Task: estimate the HSE06 result for Ba₂YMnO₆ (barium yttrium manganese oxide) (space group No. 225).
Answer: calculated band gap in one spin channel 4.46 eV

Task: estimate the HSE06 result for the Ba 3d5/2 core level of Ba2CaS3 (space group Immm).
Answer: VBM-referenced binding energy (BE) 774.08 eV

Task: estimate the LAK result for Ba₂TlO₃F (space group No. 129) (remark: doubtful: it includes the strain energy of another functional's geometry).
Answer: ΔH_f -2.44 eV/atom

Task: estimate the diffusion Monte Carlo on cohesion (with LDA's fixed nodes) result for Ba₂Sc₂O₅ (barium scandium oxide) (space group No. 46).
Answer: DMC cohesive energy 6.11 eV/atom

Q: What does r²SCAN give for CaPt2In7 (space group I4/mmm)?
A: The L* is 85, the a* is 0.00, the b* (CIELAB color) is 4 and the metric chroma C*_ab is 4.

Task: estimate the r2SCAN+rVV10 result for BaLaCuTe₃ (barium lanthanum copper telluride) (space group No. 62).
Answer: r.m.s. amplitude of vibration of barium parallel to the a axis at 298 K 0.139 angstrom, r.m.s. amplitude of vibration of barium parallel to the b axis at 298 K 0.098 angstrom, rms vibrational amplitude of barium in the c direction at 298 K 0.120 angstrom, r.m.s. amplitude of vibration of lanthanum parallel to the a axis at 298 K 0.100 angstrom, r.m.s. amplitude of vibration of lanthanum parallel to the b axis at 298 K 0.094 angstrom and rms vibrational amplitude of lanthanum in the c direction at 298 K 0.116 angstrom

Q: What does r²SCAN give for the Sc-Mn-Pt compound Sc₄MnPt₅ (space group No. 123)?
A: The magnetic moment at the Mn site is 4.19 μB.

Q: What does r²SCAN give for SrSnO3 (space group Cmcm)?
A: The lowest q = 0 optical phonon frequency ν_opt (minus sign if imaginary) is 93.48 cm^-1.

Task: estimate the r2SCAN+rVV10 result for Ba2LaNpS6 (space group P21/c).
Answer: d_NN(Np–S) 2.59 angstrom, d_NN(La–S) 2.82 angstrom and d_NN(Ba–S) 3.14 angstrom

Task: estimate the DD-PBE0 result for GaAlS₂Se (space group No. 8) (-1.2% axial strain in the [010] direction).
Answer: calculated energy gap 3.11 eV

Task: estimate the r2SCAN+rVV10 result for ordered CdTe₀.₈Se₀.₂ (space group No. 156) (at 300 kelvin).
Answer: grain-interior phonon thermal conductivity parallel to a at 100 nm grain size 1.9 W m⁻¹ K⁻¹, b-axis κ_ph within one 100 nm crystallite 1.9 W m⁻¹ K⁻¹ and κ_L ∥ c (within one 100 nm grain) 1.3 W m⁻¹ K⁻¹

Q: What does r²SCAN give for ScIrS₃ (scandium iridium sulfide) (space group No. 2)?
A: The volumetric mass density is 5.70 g/cm³, the energy above the lowest-energy combination of other phases is 32 meV/atom and the E_coh is 5.32 eV/atom.

Q: What does r²SCAN give for the W-Mo compound W₃Mo₄ (space group No. 139)?
A: The density of states at the Fermi energy including spin-orbit interaction is 0.52 per eV per atom.

Q: What does r²SCAN give for YbIr3B2 (space group P6/mmm)?
A: The largest local spin moment inside an integration sphere is 0.29 μB.

Task: estimate the r²SCAN result for Sr3B2S6 (space group C2/c).
Answer: ΔH_f -1.61 eV/atom

Q: What does r²SCAN give for the Ta-V-W compound TaV₄W₃ (space group No. 47)?
A: The PDOS(E_F) of tantalum 5d orbitals per eV per atom of Ta is 0.96, the PDOS(E_F) of vanadium 3d orbitals per eV per atom of V is 1.08 and the PDOS(E_F) of tungsten 5d orbitals per eV per atom of W is 0.59.

Q: What does SevenNet-0 (machine-learned potential) give for Li₂NbSbO₆ (space group No. 148)?
A: The mean atomic volume is 11.0 Å³/atom.

Q: What does r²SCAN give for calcite-type ScBO3 (space group R-3c)?
A: The centroid of the Sc-projected phonon DOS is 268 cm^-1, the centroid of the B-projected phonon DOS is 892 cm^-1 and the centroid of the O-projected phonon DOS is 506 cm^-1.

Q: What does r2SCAN+U+rVV10 give for CoO₂ (cobalt oxide) (space group No. 12)?
A: The 3d-projected electron count per Co site in the occupied bands is 6.9, the normalized first moment of the occupied Co 3d projected density of states about the VBM is -3.56 eV, the 2p-projected electron count per O site in the occupied bands is 4.8 and the normalized first moment of the occupied O 2p projected density of states about the VBM is -3.03 eV.

Q: What does r2SCAN+rVV10 give for Cs₃Y₃USe₈ (cesium yttrium uranium selenide) (space group No. 166)?
A: The volume magnetization μ_0M is 0.046 T.

Q: What does r²SCAN give for Zr₃CoAl₃Ge₂ (zirconium cobalt aluminum germanide) (space group No. 189)?
A: The average Bader volume per Zr atom is 15.2 Å3, the average Bader volume per Co atom is 24.7 Å3, the average Bader volume per Al atom is 9.8 Å3 and the average Bader volume per Ge atom is 26.2 Å3.

Task: estimate the r²SCAN result for Hf₂Zr₂N₃ (hafnium zirconium nitride) (space group No. 160) (+1.6% axial strain in the [0001] direction).
Answer: average lateral strain -0.373 %

Q: What does r2SCAN+rVV10 shifted to the HSE06 gap give for monoclinic TiBr₄?
A: The direct absorption edge (α = 1 μm⁻¹) is 3.81 eV, the calculated absorption onset relative to the band gap is 0.05 eV, the direct absorption edge (α = 10 μm⁻¹) is 3.87 eV, the direct-transition absorption coefficient α(589 nm) is 0.00 per μm and the theoretical maximum power conversion efficiency of a 0.5 μm thick solar cell from direct absorption is 0.2 %.

Task: estimate the GGA-PBEsol result for Ta₅TiN₆ (tantalum titanium nitride) (space group No. 44).
Answer: Θ_D (elastic) 569.6 K

Q: What does r²SCAN give for the (1 0 0) surface plane of Np-Os compound NpOs₂ (space group No. 227) (outermost layer a half-occupied layer of Os, subsurface Np)?
A: The site-projected magnetic moment of the outermost Os atoms is 0.54 μB and the site-projected magnetic moment of the outermost Np atoms is 3.65 μB.

Task: estimate the TM result for the Ta_Sn defect (site 1 of 2) in TiSn₂PtSe₈ (titanium tin platinum selenide) (space group No. 156) (1 of 6 replaced) (remark: doubtful: it includes the strain energy of another functional's geometry).
Answer: substitutional energy -0.73 eV

Q: What does r2SCAN + spin-orbit coupling give for LaCuSnSe₃ (lanthanum copper tin selenide) (space group No. 11) (remark: The undoped crystal's own electrons and holes change the coefficient by 10 μV/K or more up to 10¹⁸ per cm³ at 900 K, and the second set's often at heavier doping and lower temperature too. Those values hang on the gap, and on giving electrons and holes the same relaxation time. r2SCAN usually makes a gap too narrow)?
A: The thermopower S (undoped, best-conducting direction, 600 K) is -270 uV/K, the thermopower S (undoped, best-conducting direction, 900 K) is -223 uV/K, the Seebeck coefficient α without doping (second most conductive axis, T = 600 K) is -448 uV/K, the Seebeck coefficient α without doping (second most conductive axis, T = 900 K) is -395 uV/K, the undoped Seebeck coefficient along the third-best conducting direction at 600 K is 377 uV/K and the undoped Seebeck coefficient along the third-best conducting direction at 900 K is 154 uV/K.

Q: What does HSE06 give for FrRhF6 (space group R-3)?
A: The calculated smallest valence-to-conduction band separation at the same k-point is 2.06 eV.

Task: estimate the HSE06 result for IrCuZnSn (space group I-4m2).
Answer: mean atomic volume 15.1 Å³/atom

Q: What does MACE-MPA-0 (machine-learned potential) give for Ga₄B₃Sb₇ (space group No. 146)?
A: The ΔH_f is 0.16 eV/atom.

Q: What does HSE06 give for the Nb_Zr-Fᵢ associate in monoclinic ZrO₂ (space group No. 14) (remark: Nb_Zr–F_i(+2) can rearrange into a lower defect; Nb_Zr–F_i(+2) is lower with its parts further apart; Nb_Zr–F_i can rearrange into a lower defect; the host may rearrange around Nb_Zr–F_i(+2); F_i(+1) can rearrange into a lower defect; F_i can rearrange into a lower defect)?
A: The pairing energy (Fermi level at the host's own trapped hole's level, positive if bound) is -0.16 eV.

Q: What does r²SCAN give for the neutral B_C defect in YPdBC (space group No. 129) (pure-element reservoirs, 32-atom supercell)?
A: The defect formation enthalpy ΔH_f is 1.32 eV.